Compound; Symmetry; Theory; As 4p orbital occupancy per atom; Occupied As 4p band center relative to the Fermi level [eV]
orthorhombic Sc2ZnAs; Amm2, No. 38; DFT (r2SCAN); 4.2; -3.68